rock-salt MgSe (Fm-3m)
functional: the RPA on two polymorphs (on r2SCAN's orbitals)
RPA energy relative to the other polymorph: -7 meV/atom